First-principles data

InGa2Al2P5 (space group #44) was studied in MS-PBEl, where its conventional cell volume equals 434.3 Å³ and its number of atoms in the cell equals 20.
Within OFR2, full-Heusler Co2FeSi is found to have a unit cell volume of 172.0 Å³, a number of atoms in the cell of 16 and a volume per atom of 10.75 Å³.
Within MACE-MPA-0 (machine-learned potential), WAg (space group #65) (remark: doubtful: it relaxed to a cell whose proportions differ from the given one's by over 8%) is found to have a cell volume (Z = 2) of 66.11 Å³.
Within DFT (PBE), Ba2Au3Sb3O8 (space group #155) is found to have a unit-cell volume (hexagonal axes, Z = 3) of 799.5 Å³ and a volume per atom of 16.66 Å³.